| Crystal | Space group | Functional | Unit cell volume [Å³] | Number of atoms in the cell |
|---|---|---|---|---|
| HfTi₃O₅ | Cm, no. 8 | r2SCAN+U | 430.9 | 36 |